Computed values

GGA-PBEsol gives Fe2PtPdSi2 (space group P4mm) a unit-cell parameter a of 3.523 Å, a cell parameter along the c axis of 6.162 Å, a calculated density of 10.19 g cm⁻³, a ⟨d$_{NN}$⟩ of 2.353 Å and a mean Si–neighbor distance (9 nearest neighbors) of 2.454 Å.
r²SCAN gives Ag2 La5 Sb1 (space group #140) a net spin moment of 0.2 μB per atom.
r2SCAN+rVV10 predicts that NbAu$_{2}$(11$\bar{2}$0) deposited on HfTe$_{2}$(0001) has a work of separation of 1.05 J/m², a shortest nearest-neighbour distance across the interface of 2.72 Å and a contact potential of 0.35 eV.
r²SCAN gives SrCaY2S4 (space group P2/m) a λ$_{dip}$ (reflectance) of 490 nm and a reflectance at the dip minimum of 3 %.